Computed values

* monoclinic PdAu<sub>4</sub> (No. 12): r²SCAN ρλ along the worst axis 12.3 ×10⁻¹⁶ Ω m²
* hexagonal LaAgAu (No. 187): r²SCAN ρλ along the worst axis 17.7 ×10⁻¹⁶ Ω m²
* tetragonal Sr<sub>2</sub>Pd<sub>4</sub>Zn<sub>3</sub>Ge (No. 115): r²SCAN ρλ along the worst axis 35.6 ×10⁻¹⁶ Ω m²
* tetragonal Sc<sub>2</sub>Ni<sub>5</sub>GaB<sub>2</sub> (No. 127): r²SCAN ρλ along the worst axis 15.4 ×10⁻¹⁶ Ω m²
* EuH2 (P63/mmc): r²SCAN ρλ along the worst axis 200 ×10⁻¹⁶ Ω m², degree of spin polarization of the current 100 %
* monoclinic La<sub>8</sub>In<sub>2</sub>Bi (No. 12): r²SCAN ρλ along the worst axis 33.0 ×10⁻¹⁶ Ω m²
* hexagonal Sc<sub>6</sub>IrTe<sub>2</sub> (No. 189): r²SCAN ρλ along the worst axis 50.0 ×10⁻¹⁶ Ω m², degree of spin polarization of the current 25 %
* tetragonal BaZn<sub>9</sub>Al<sub>2</sub> (No. 141): r²SCAN ρλ along the worst axis 20.7 ×10⁻¹⁶ Ω m²
* rhombohedral Mg<sub>2</sub>Fe<sub>3</sub>P (No. 166): r²SCAN ρλ along the worst axis 23.9 ×10⁻¹⁶ Ω m²
* tetragonal Th<sub>2</sub>Ni<sub>4</sub>ZnSi<sub>3</sub> (No. 115): r²SCAN ρλ along the worst axis 28.3 ×10⁻¹⁶ Ω m²
* orthorhombic YIrSn<sub>2</sub> (No. 63): r²SCAN ρλ along the worst axis 26.8 ×10⁻¹⁶ Ω m²
* orthorhombic Ag<sub>3</sub>Br<sub>3</sub>F (No. 63): r2SCAN+rVV10 ρλ along the worst axis 549 ×10⁻¹⁶ Ω m²